First-principles data

Q: What does r2SCAN give for Al2CuSbTe2 (I-4m2, no. 119)?
A: The magnetization M is 0.00 Bohr magnetons per atom.

Q: What does r²SCAN+U give for Ti2CrNaO6 (Cm, no. 8)?
A: The magnetization M is 0.30 Bohr magnetons per atom.

Q: What does r2SCAN give for NbKTeS (P63mc, no. 186)?
A: The magnetization M is 0.00 Bohr magnetons per atom.

Q: What does r2SCAN give for Mn3RuOs (Imm2)?
A: The magnetization M is 0.00 Bohr magnetons per atom.

Task: estimate the LDA result for a sheet of CoSe.
Answer: magnetization M 0.16 Bohr magnetons per atom

Task: estimate the r²SCAN+rVV10 result for Cs3BAs2 (C2/c, no. 15).
Answer: magnetization M 0.00 Bohr magnetons per atom

Q: What does r2SCAN give for Zr2Re4Os3 (Immm)?
A: The magnetization M is 0.00 Bohr magnetons per atom.

Q: What does r2SCAN give for Ir4ScYb (F-43m, no. 216)?
A: The magnetization M is 0.05 Bohr magnetons per atom.

Task: estimate the r²SCAN+rVV10 result for InScLi2Br6 (Cmc21, no. 36).
Answer: magnetization M 0.00 Bohr magnetons per atom

Task: estimate the r2SCAN result for Pt5MgAs (P4/mmm, no. 123).
Answer: magnetization M 0.00 Bohr magnetons per atom

Task: estimate the r²SCAN+rVV10 result for UPdO4 (I4/mmm, no. 139).
Answer: magnetization M 0.00 Bohr magnetons per atom

Task: estimate the r2SCAN result for TlAgC2N2 (P4/mmm, no. 123).
Answer: magnetization M 0.00 Bohr magnetons per atom

Q: What does vdW-DF-cx give for copper(I) iodide (P4/nmm, no. 129)?
A: The magnetization M is 0.00 Bohr magnetons per atom.

Task: estimate the r2SCAN result for NbScF6 (Fm-3m, no. 225).
Answer: magnetization M 0.00 Bohr magnetons per atom

Q: What does r²SCAN+rVV10 give for Au5Ag3Se2S2 (P2/m, no. 10)?
A: The magnetization M is 0.00 Bohr magnetons per atom.

Task: estimate the r2SCAN result for CsIrO4 (Pnma).
Answer: magnetization M 0.00 Bohr magnetons per atom

Task: estimate the r2SCAN result for TlSCN (Pbcm).
Answer: magnetization M 0.00 Bohr magnetons per atom

Q: What does r²SCAN+U give for RbBaNiO3 (C2/m)?
A: The magnetization M is 0.00 Bohr magnetons per atom.

Task: estimate the r2SCAN result for Rh2PaLu (Pmn21, no. 31).
Answer: magnetization M 0.00 Bohr magnetons per atom

Q: What does r2SCAN give for Bi2Si3O12B2 (I213, no. 199)?
A: The magnetization M is 0.00 Bohr magnetons per atom.

Q: What does r2SCAN give for perovskite-type VCdO3 (remark: the magnetic order is undecided)?
A: The magnetization M is 0.20 Bohr magnetons per atom.

Q: What does r²SCAN+rVV10 give for Ag3Rb3As2 (R-3m, no. 166)?
A: The magnetization M is 0.00 Bohr magnetons per atom.

Q: What does rev-vdW-DF2 give for molybdomenite (lead selenite)?
A: The magnetization M is 0.00 Bohr magnetons per atom.

Q: What does r2SCAN give for CrSe (P42/mmc)?
A: The magnetization M is 2.00 Bohr magnetons per atom.